Calculations on LaMg2MnN4 (Pmn21) with DFT (r2SCAN) yield a highest lattice vibrational frequency of 788 cm⁻¹, a zone-center wavenumber νLO of the highest longitudinal mode of 786 cm⁻¹, a mean vibrational frequency of 374 cm⁻¹, a Debye temperature θD from the average phonon frequency of 718 K, a widest gap in the phonon density of states of 34 cm⁻¹ and a vibrational energy at 0 K of 69.6 meV atom⁻¹.

Calculations on NaO2 (No. 58) with DFT (r2SCAN) (remark: may be too low, without LO-TO splitting) yield a highest lattice vibrational frequency of 1233 cm⁻¹.

With DFT (r2SCAN), we obtain for BaSr2TiO5 (No. 71) a highest lattice vibrational frequency of 761 cm⁻¹, a zone-center wavenumber νLO of the highest longitudinal mode of 667 cm⁻¹, a mean vibrational frequency of 277 cm⁻¹, a Debye temperature θD from the average phonon frequency of 531 K, a widest gap in the phonon density of states of 0 cm⁻¹ and a vibrational energy at 0 K of 51.5 meV atom⁻¹.

Calculations on MgAs2Te4 (No. 166) with r2SCAN+rVV10 yield a highest lattice vibrational frequency of 262 cm⁻¹, a zone-center wavenumber νLO of the highest longitudinal mode of 262 cm⁻¹, a mean vibrational frequency of 112 cm⁻¹, a Debye temperature θD from the average phonon frequency of 215 K, a widest gap in the phonon density of states of 0 cm⁻¹ and a vibrational energy at 0 K of 20.8 meV atom⁻¹.